When a (11-20)-oriented surface of hexagonal V4GaGeC2 (space group P-6m2) (film 5.9 angstroms in thickness) is calculated with DFT-LDA, the density of states within about 0.2 eV of the Fermi level is 0.858 states/eV per atom.

We ran WC on tetragonal AlZr2Ti (space group P4/mmm) and found that its density of states within about 0.2 eV of the Fermi level is 1.054 states/eV per atom and its mean Fermi velocity is 3.344 10⁵ m/s.